Task: estimate the DFT-LDA result for Cu2CdO4 (#160).
Answer: unit cell volume (hexagonal axes) 457.9 Å³ and number of atoms in the cell 42

Q: What does r2SCAN+D3(BJ) give for CaBiSe2F (#129)?
A: The unit cell volume (10 atoms) is 235.0 Å³.

Task: estimate the PET-OMat-S (machine-learned potential) result for VCr2Mn3 (#123).
Answer: unit cell volume (6 atoms) 68.29 Å³ and volume per atom 11.38 Å³

Task: estimate the GGA-PBEsol result for Ni2C (P63/mmc).
Answer: unit cell volume (Z = 2) 53.62 Å³ and volume per atom 8.937 Å³

Task: estimate the r2SCANh result for divanadium hydride (#136).
Answer: unit cell volume (Z = 2) 57.06 Å³ and volume per atom 9.510 Å³

Task: estimate the vdW-DF result for GaBN2 (#25).
Answer: unit cell volume (16 atoms) 212.6 Å³

Task: estimate the PET-OMAD-S (machine-learned potential) result for Ag4Au4Al (Cm).
Answer: unit cell volume (18 atoms) 297.9 Å³

Q: What does HSE give for RbNa2Cu3P2 (#166)?
A: The unit cell volume (hexagonal axes, Z = 3) is 499.3 Å³.

Q: What does HISS give for Rb2Ag2SeTe (#187)?
A: The unit cell volume is 194.8 Å³ and the number of formula units Z is 1.

Task: estimate the GGA-PBEsol result for lanthanum sesquioxide (#167).
Answer: unit cell volume (hexagonal axes) 514.2 Å³ and number of formula units Z 6

Task: estimate the GGA-PBEsol result for In2Ga3As5 (I-4m2).
Answer: unit cell volume 496.1 Å³, number of atoms in the cell 20 and volume per atom 24.81 Å³

Task: estimate the SevenNet-l3i5 (machine-learned potential) result for spinel zinc rhodate.
Answer: unit cell volume 647.5 Å³, number of atoms in the cell 56 and volume per atom 11.56 Å³

Q: What does r2SCAN+rVV10 give for NiCuSn2 (#164)?
A: The unit cell volume (4 atoms) is 69.91 Å³.

Task: estimate the GGA-PBEsol result for cobalt monoboride (#63).
Answer: unit cell volume (Z = 4) 60.66 Å³

Task: estimate the r²SCAN result for TcNiSi (#62).
Answer: unit cell volume 144.8 Å³, number of formula units Z 4 and volume per atom 12.07 Å³

Q: What does HISS give for Hf2Ti2NbN5 (#166)?
A: The unit cell volume (hexagonal axes) is 312.9 Å³, the number of atoms in the cell is 30 and the volume per atom is 10.43 Å³.

Task: estimate the r²SCAN result for tetragonal yttrium orthoniobate (#88).
Answer: unit cell volume (24 atoms) 296.7 Å³

Q: What does PET-OMat-S (machine-learned potential) give for IrPd5 (Amm2)?
A: The unit cell volume is 182.0 Å³ and the number of formula units Z is 2.

Q: What does PET-MAD-S 1.6 (machine-learned potential) give for GaAl6P4As3 (R3m)?
A: The unit cell volume (hexagonal axes) is 902.4 Å³ and the number of atoms in the cell is 42.

Q: What does r²SCAN give for Sc2Hf4SnSb (#38)?
A: The unit cell volume (16 atoms) is 369.4 Å³.

Task: estimate the r²SCAN result for CsCo2S2 (#139).
Answer: unit cell volume 208.0 Å³, number of formula units Z 2 and volume per atom 20.80 Å³

Task: estimate the GGA-PBE result for gamma′-Fe4C (Pm-3m).
Answer: unit cell volume (Z = 1) 53.24 Å³

Q: What does MACE-MPA-0 (machine-learned potential) give for GeSi2O6 (#21)?
A: The unit cell volume is 267.0 Å³ and the number of atoms in the cell is 18.

Task: estimate the r2SCAN+rVV10 result for BaAg2RuBr8 (#2).
Answer: unit cell volume (Z = 1) 342.2 Å³ and volume per atom 28.52 Å³